Simulation summary

At the r²SCAN+rVV10 level, BaSrMgAs2 (Cmc21) shows an elastic constant (C11) of 81.6 GPa, an elastic constant (C12) of 15.8 GPa, an elastic constant (C13) of 27.7 GPa, an elastic constant (C22) of 54.2 GPa, an elastic constant (C23) of 33.9 GPa and an elastic constant (C33) of 70.4 GPa.
According to DFT (r2SCAN), CuAuZn4 (C2/m) has an elastic constant (C11) of 187 GPa, an elastic constant (C12) of 102 GPa, an elastic constant (C13) of 81.5 GPa, an elastic constant (C22) of 177 GPa, an elastic constant (C23) of 87.7 GPa and an elastic constant (C33) of 194 GPa.
According to DFT (r2SCAN), ZrTiN2 (R-3m) has an elastic constant (C11) of 471 GPa, an elastic constant (C12) of 142 GPa, an elastic constant (C13) of 186 GPa, an elastic constant (C33) of 465 GPa, an elastic constant (C44) of 195 GPa and an elastic constant (C14) of 31.1 GPa.
According to DFT (r2SCAN), ScMgGa (P63/mmc) has an elastic constant (C11) of 143 GPa, an elastic constant (C12) of 51.3 GPa, an elastic constant (C13) of 19.9 GPa, an elastic constant (C33) of 159 GPa and an elastic constant (C44) of 44.7 GPa.